First-principles data

## Cs4Sr3Br10 (I4/mmm)
r2SCAN+rVV10 results
mh* (ab plane): 4.8 mₑ
effective mass of holes in the c direction: 5.1 mₑ